1. 3R beta-CCuNS, electron carriers: HSE06 + SOC absolute Seebeck coefficient S(T = 900 K) at doping level N = 1e+18 cm⁻³ -820 μV K⁻¹, absolute Seebeck coefficient S(T = 900 K) at doping level N = 1e+19 cm⁻³ -621 μV K⁻¹, absolute Seebeck coefficient S(T = 900 K) at doping level N = 1e+20 cm⁻³ -423 μV K⁻¹, absolute Seebeck coefficient S(T = 900 K) at doping level N = 1e+21 cm⁻³ -227 μV K⁻¹
2. GeS2Sr2Te2 (P2_1/m, No. 11), p-type carriers: r2SCAN + SOC (remark: The undoped crystal's own electrons and holes change the coefficient by 10 μV/K or more up to 10¹⁸ per cm³ at 600 K and up to 10¹⁹ at 900 K, and the second set's often at heavier doping and lower temperature too. Those values hang on the gap, and on giving electrons and holes the same relaxation time. r2SCAN usually makes a gap too narrow. HSE06 gives these bands a gap of 0.99 eV) absolute Seebeck coefficient S(T = 900 K) at doping level N = 1e+19 cm⁻³ 342 μV K⁻¹, absolute Seebeck coefficient S(T = 900 K) at doping level N = 1e+20 cm⁻³ 191 μV K⁻¹, absolute Seebeck coefficient S(T = 900 K) at doping level N = 1e+21 cm⁻³ 60 μV K⁻¹
3. Cu2HgS4Sn (Pmn2_1, No. 31), p-type carriers: r2SCAN + SOC (remark: The undoped crystal's own electrons and holes change the coefficient by 10 μV/K or more up to 10¹⁹ per cm³ at 300 K, up to 10²⁰ at 600 K and up to 10²⁰ at 900 K, and the second set's often at heavier doping and lower temperature too. Those values, of which some even have their sign reversed, hang on the gap, and on giving electrons and holes the same relaxation time. r2SCAN usually makes a gap too narrow. HSE06 gives these bands a gap of 0.74 eV) absolute Seebeck coefficient S(T = 900 K) at doping level N = 1e+18 cm⁻³ -71 μV K⁻¹, absolute Seebeck coefficient S(T = 900 K) at doping level N = 1e+19 cm⁻³ -53 μV K⁻¹, absolute Seebeck coefficient S(T = 900 K) at doping level N = 1e+20 cm⁻³ 146 μV K⁻¹, absolute Seebeck coefficient S(T = 900 K) at doping level N = 1e+21 cm⁻³ 157 μV K⁻¹
4. CaS3Sr2 (P-3m1, No. 164), p-type carriers: HSE06 + SOC absolute Seebeck coefficient S(T = 900 K) at doping level N = 1e+18 cm⁻³ 705 μV K⁻¹, absolute Seebeck coefficient S(T = 900 K) at doping level N = 1e+19 cm⁻³ 507 μV K⁻¹, absolute Seebeck coefficient S(T = 900 K) at doping level N = 1e+20 cm⁻³ 313 μV K⁻¹, absolute Seebeck coefficient S(T = 900 K) at doping level N = 1e+21 cm⁻³ 143 μV K⁻¹
5. As2Te2Se (R-3m), holes: HSE06 + SOC absolute Seebeck coefficient S(T = 900 K) at doping level N = 1e+19 cm⁻³ 460 μV K⁻¹, absolute Seebeck coefficient S(T = 900 K) at doping level N = 1e+20 cm⁻³ 309 μV K⁻¹, absolute Seebeck coefficient S(T = 900 K) at doping level N = 1e+21 cm⁻³ 138 μV K⁻¹
6. BaCaTa2O7 (Immm), holes: r2SCAN + SOC absolute Seebeck coefficient S(T = 900 K) at doping level N = 1e+18 cm⁻³ 734 μV K⁻¹, absolute Seebeck coefficient S(T = 900 K) at doping level N = 1e+19 cm⁻³ 535 μV K⁻¹, absolute Seebeck coefficient S(T = 900 K) at doping level N = 1e+20 cm⁻³ 337 μV K⁻¹, absolute Seebeck coefficient S(T = 900 K) at doping level N = 1e+21 cm⁻³ 142 μV K⁻¹
7. CuO4V (Imma, No. 74), electron carriers: HSE06 + SOC absolute Seebeck coefficient S(T = 900 K) at doping level N = 1e+18 cm⁻³ -823 μV K⁻¹, absolute Seebeck coefficient S(T = 900 K) at doping level N = 1e+19 cm⁻³ -625 μV K⁻¹, absolute Seebeck coefficient S(T = 900 K) at doping level N = 1e+20 cm⁻³ -426 μV K⁻¹, absolute Seebeck coefficient S(T = 900 K) at doping level N = 1e+21 cm⁻³ -226 μV K⁻¹
8. AuAlS2 (P63/mmc), holes: r2SCAN + SOC absolute Seebeck coefficient S(T = 900 K) at doping level N = 1e+18 cm⁻³ 812 μV K⁻¹, absolute Seebeck coefficient S(T = 900 K) at doping level N = 1e+19 cm⁻³ 614 μV K⁻¹, absolute Seebeck coefficient S(T = 900 K) at doping level N = 1e+20 cm⁻³ 417 μV K⁻¹, absolute Seebeck coefficient S(T = 900 K) at doping level N = 1e+21 cm⁻³ 229 μV K⁻¹